DFT results

When ordered Zr0.75Ti0.25C (space group Pm-3m) is calculated with MS2 (remark: doubtful: it includes the strain energy of another functional's geometry), the excess enthalpy over a mechanical mixture of Fm-3m ZrC and Fm-3m TiC is 71.77 meV atom⁻¹.